Calculated properties

FrTl(SeO$_{4}$)$_{2}$ [R$\bar{3}$, no. 148] by r²SCAN → cell volume (hexagonal axes, 36 atoms) 656.3 Å³
CuCrRuO$_{6}$ [P$\bar{3}$1c, no. 163] by r²SCAN → unit-cell volume 179.1 Å³, number of atoms in the cell 18
Cd$_{2}$Al$_{2}$Se$_{5}$ [P$\bar{3}$m1, no. 164] by rVV10 → volume of the unit cell (9 atoms) 229.1 Å³
K2BrI [P4/mmm] by vdW-DF3-opt2 → volume of the unit cell 157.2 Å³, number of formula units Z 1
BiNaO6Sc2 [R3, rhombohedral] by MACE-MPA-0 (machine-learned potential) → conventional cell volume (hexagonal axes, Z = 3) 396.5 Å³
Cd$_{2}$ZnS$_{2}$Se [P3m1, no. 156] by RPBE → cell volume V 156.5 Å³, number of formula units Z 1
SnGeSi [Cm] by MACE-MPA-0 (machine-learned potential) → volume of the unit cell (12 atoms) 309.5 Å³, volume per atom 25.79 Å³
Sr$_{4}$Cd$_{2}$Bi$_{3}$Sb [Cm, no. 8] by GGA-PBEsol → volume of the unit cell (20 atoms) 673.8 Å³
CrMnPt$_{2}$ [I4/mmm, no. 139] by GGA-PBE → unit cell volume (8 atoms) 115.1 Å³
CsK$_{2}$LaBr$_{6}$ [R3, no. 146] by r²SCAN+rVV10 → unit cell volume (hexagonal axes, 30 atoms) 1244 Å³, volume per atom 41.46 Å³
h-zirconium ruthenium phosphide [P$\bar{6}$2m, no. 189] by r²SCAN+rVV10 → conventional cell volume (9 atoms) 136.4 Å³, volume per atom 15.16 Å³
Ag$_{3}$Pb [Fm$\bar{3}$m, no. 225] by rSCAN → unit cell volume (16 atoms) 321.3 Å³
Mg$_{3}$Mo [P4/nmm, no. 129] by r²SCAN → unit cell volume 327.0 Å³, number of atoms in the cell 16, volume per atom 20.44 Å³
TaSbO5 [Amm2] by revPBE → cell volume V (14 atoms) 200.5 Å³
Sc$_{10}$Ga$_{3}$As$_{3}$ [P$\bar{6}$2m, no. 189] by r²SCAN → unit cell volume (16 atoms) 321.9 Å³
Li2Ba3HfSi3 [Pmmn] by r²SCAN+rVV10 → cell volume V (18 atoms) 498.4 Å³, volume per atom 27.69 Å³
KScTe$_{2}$ [R$\bar{3}$m, no. 166] by GGA-PBEsol → unit cell volume (hexagonal axes, 12 atoms) 375.7 Å³
CaZn2Si [R-3m] by BEEF-vdW → unit cell volume (hexagonal axes, 12 atoms) 250.4 Å³
PbInO$_{3}$ [Pm$\bar{3}$m, no. 221] by MACE-MPA-0 (machine-learned potential) → unit cell volume (5 atoms) 74.46 Å³
Sc$_{5}$Ga$_{2}$Sb [I4/mcm, no. 140] by r²SCAN → unit cell volume (32 atoms) 687.4 Å³, volume per atom 21.48 Å³
TaHfMoS$_{6}$ [P3m1, no. 156] by rVV10 → unit cell volume 181.7 Å³, number of formula units Z 1
TaWC [P3m1] by SevenNet-l3i5 (machine-learned potential) → unit-cell volume 40.62 Å³, number of formula units Z 1, volume per atom 13.54 Å³
ordered Ge$_{2.5}$Si$_{1.5}$C [Imm2, no. 44] by LDA → unit cell volume 326.9 Å³, number of atoms in the cell 20
SiGe$_{3}$ [P3m1, no. 156] by rev-vdW-DF2 → volume of the conventional unit cell 92.25 Å³, number of formula units Z 1
Nb$_{3}$N$_{2}$ [C2/m, no. 12] by r²SCAN → unit cell volume 1981 Å³, number of formula units Z 32, volume per atom 12.38 Å³
HgInPSe [R3m, no. 160] by r²SCAN+rVV10 → cell volume V (hexagonal axes, 12 atoms) 323.8 Å³
double perovskite Ba2LiReO6 [Fm-3m] by GGA-PBE → cell volume V 549.7 Å³, number of formula units Z 4
Cu$_{6}$S$_{2}$Se [I4/mmm, no. 139] by HISS → unit cell volume 272.6 Å³, number of atoms in the cell 18
Ba$_{2}$Sr$_{2}$Mg$_{2}$P$_{3}$Cl$_{3}$ [Cm, no. 8] by GGA-PBEsol → unit cell volume (Z = 2) 708.7 Å³
Na$_{2}$Au [I4/mcm, no. 140] by GGA-PBEsol → unit cell volume 294.7 Å³, number of formula units Z 4
LiAgAl$_{2}$S$_{4}$ [Pc, no. 7] by r²SCAN → unit-cell volume (16 atoms) 329.0 Å³
K$_{2}$HgSnS$_{4}$ [C2, no. 5] by GGA-PBEsol → conventional cell volume 440.8 Å³, number of formula units Z 2